DFT results

Calculations on GaAl2P3 [Cc] (at a temperature of 300 K) with DFT (r2SCAN) yield a lattice thermal conductivity of 38 W/(m K), an isotopically pure lattice thermal conductivity of 39 W/(m K), a lattice thermal conductivity in 100 nm grains of 12 W/(m K), a lattice thermal diffusivity of 22 mm²/s, an isochoric heat capacity of 1.69 MJ/(m³ K) and a heat capacity weighted anharmonic linewidth percent of frequency of 0.40.

Calculations on NiPtCu [Imm2] with DFT (r2SCAN) yield a quadrupole coupling size (Cu) of 3.95 MHz and a highest NQR line (Cu) of 1.98 MHz.